Calculated properties

Crystal & Symmetry & Case & Functional & Remark & Result \\
\hline
RaTe & Fm-3m & - & HISS+SOC & - & calculated smallest direct gap 2.641 eV \\
NiRh & P4/mmm & double counting: fixed, kelvin: 600 & r2SCAN+DMFT at 600 K with a fixed double counting & - & magnetic ions' share of the states at the poorer edge of the gap by DMFT, taken as 0 if there is no gap or a wide band sets it 0.00 % \\
Sr2ZnCoO2S2 & P3m1 & - & r2SCAN & - & bulk modulus 71 GPa \\
amorphous La50Al40Hf10 oxynitride with 31% N & - & - & r2SCAN+rVV10 & a learned potential made the glass & mean Born charge (Al) 2.57 e; mean Born charge (Hf) 4.13 e; mean Born charge (La) 4.03 e; mean Born charge (N) -2.86 e; mean Born charge (O) -2.45 e \\
sellaite (magnesium fluoride) & - & - & r2SCAN & - & electron mass (in the ab plane) 0.55 m_e; electron mass (along c) 0.52 m_e \\
ScTiIr2 & P4/mmm & - & r2SCAN & - & elastic constant (C11) 372 GPa; elastic constant (C12) 98.6 GPa; elastic constant (C13) 137 GPa; elastic constant (C33) 313 GPa; elastic constant (C44) 82.4 GPa; elastic constant (C66) 74.1 GPa \\
ZnAlPSe & R3m & point defect Li$_\text{Zn}$ & r2SCAN with HSE06 band edges & further charges may be stable & transition level above valence band (0/-1) 0.62 eV; transition level below conduction band (0/-1) 2.30 eV \\
La$_{2}$RuAl$_{3}$ & R-3m & - & r2SCAN & - & field gradient Vzz (La) 7.83 ×10²¹ V/m²; field gradient's asymmetry (La) 0.00; quadrupole coupling size (La) 39.0 MHz; highest NQR line (La) 8.36 MHz; field gradient Vzz (Ru) 3.10 ×10²¹ V/m²; field gradient's asymmetry (Ru) 0.00 \\
TlScSnCl$_{6}$ & P312 & - & r2SCAN+rVV10 & - & hole mass (in the ab plane) 6.7 m_e; hole mass (along c) 5.4 m_e \\
Sc$_{2}$InAlN$_{4}$ & Pm & +1% [010] uniaxial strain & PBEsol & - & calculated band gap 1.74 eV \\
FrLuHgS$_{3}$ & Cmcm & - & r2SCAN+rVV10 & - & distance to the next valence band 0.04 eV \\
Rb$_{3}$PbMg$_{2}$Cl$_{9}$ & P-3m1 & - & r2SCAN+rVV10 & - & nearest neighbours (Mg–Cl) 2.47 Å; nearest neighbours (Pb–Cl) 2.80 Å; nearest neighbours (Rb–Cl) 3.59 Å \\